Crystal; Space group; Case; Theory; Remark; Result
Sn₂PdRh; No. 26; 119Sn Mössbauer spectrum; r2SCAN; -; mean IS (vs. CaSnO₃ or SnO₂) 1.82 mm/s
BaLaAuSe2S; Cmcm; holes; HSE06+SOC; -; "thermoelectric power (TEP) at 600 K with doping of 1e+18 per cubic centimetre 570 μV K⁻¹; thermoelectric power (TEP) at 600 K with doping of 1e+19 per cubic centimetre 375 μV K⁻¹; thermoelectric power (TEP) at 600 K with doping of 1e+20 per cubic centimetre 205 μV K⁻¹; thermoelectric power (TEP) at 600 K with doping of 1e+21 per cubic centimetre 103 μV K⁻¹"
Cu₃ScSi₂; No. 71; -; r2SCAN; -; interband ε2 averaged over 800–2500 nm 26
MoWTeSe₂S; No. 156; -; r2SCAN+rVV10; -; "C11 186 GPa; C12 47.9 GPa; C13 11.5 GPa; C33 50.4 GPa; C44 16.3 GPa; C14 -0.1 GPa"
In₈SbP₇; No. 216; -; r2SCAN+rVV10; -; "ρ 4.92 g/cm³; energy relative to competing phases 28 meV per atom; atomisation energy per atom 3.35 eV atom⁻¹"
AgGd₅S₈; No. 82; -; r2SCAN; -; "300 K effective density of valence-band states NV 7.3e+19 cm^-3; spacing between the uppermost valence band and the next one of like spin 0.62 eV; absolute energy difference between the majority- and minority-spin VBMs 0.01 eV"
calcium magnesium silicide (CaMgSi); No. 216; -; r2SCAN; -; "energy above the convex hull 91 meV per atom; atomisation energy per atom 3.23 eV atom⁻¹; ρ 2.01 g/cm³"
C₇H₃F₂N; No. 11; P = 4 GPa; r2SCAN+D3(BJ); without LO-TO splitting; top zone-centre optical mode 3293 1/cm
MgAg₂SiS₄(010) surface; No. 7; -; r2SCAN; -; surface ionisation energy 6.0 eV
Ca4GdO(BO3)3; Cm; neutral B vacancy, site 2a at 0.73 0 0.37, B-rich; r2SCAN; -; formation energy E_f 9.5 eV
Li3La3Te2O12; Ia-3d; -; HSE06; -; calculated bandgap 5.1 eV
Rb2Al2Sb2O7; P-3m1; -; r2SCAN; -; "ν of the strongest IR band 726 1/cm; band strength A of the most intense IR absorption 4181 km/mol; infrared intensity sum 6974 km/mol; maximum polar LO phonon wavenumber 1028 1/cm"
HgCu₂O₄; No. 141; -; r2SCAN; -; total magnetic moment per atom 0.0 Bohr magnetons per atom
Mn₃LuRa₄O₁₂; No. 166; -; r2SCAN+U; -; "unscreened plasma frequency 0.86 eV; RMS Fermi velocity 0.89 ×10⁵ m/s; interconnect figure of merit ρλ 64.8 ×10⁻¹⁶ Ω m²; ωp,min 0.68 eV; largest principal plasma frequency 0.94 eV; resistivity–mean free path product along the best axis 56.0 ×10⁻¹⁶ Ω m²"
Zr2Ni2GaSb; I-42d; electrons; r2SCAN+SOC; The undoped crystal's own electrons and holes change the coefficient by 10 μV/K or more up to 10¹⁸ per cm³ at 600 K and up to 10¹⁹ at 900 K, and the second set's often at heavier doping and lower temperature too. Those values hang on the gap, and on giving electrons and holes the same relaxation time. HSE06 gives these bands a gap of 0.71 eV; "thermoelectric power (TEP) at 300 K with doping of 1e+18 per cubic centimetre -576 μV K⁻¹; thermoelectric power (TEP) at 300 K with doping of 1e+19 per cubic centimetre -379 μV K⁻¹; thermoelectric power (TEP) at 300 K with doping of 1e+20 per cubic centimetre -192 μV K⁻¹; thermoelectric power (TEP) at 300 K with doping of 1e+21 per cubic centimetre -51 μV K⁻¹"
ZnAuTiSi; No. 47; -; SG4; -; lowest q = 0 optical phonon frequency ν_opt (minus sign if imaginary) 87.19 1/cm